We ran r²SCAN on the Ho-In compound Ho<sub>3</sub>In<sub>5</sub> (Cmcm) and found that its energy above the hull (EAH) is 0.0 meV per atom, its total density of states (TDOS) at E<sub>F</sub> is 0.45 per eV per atom, its bare Sommerfeld coefficient is 8.40 mJ/(mol K²) and its density ρ is 8.79 g/cm³.
When Y6PSe5 (C2/m) is calculated with r²SCAN, the energy above the hull (EAH) is 0.0 meV per atom, the cohesive energy (E<sub>coh</sub>) is 5.44 eV per atom, the total density of states (TDOS) at E<sub>F</sub> is 0.39 per eV per atom, the bare Sommerfeld coefficient is 11.0 mJ/(mol K²) and the density ρ is 5.57 g/cm³.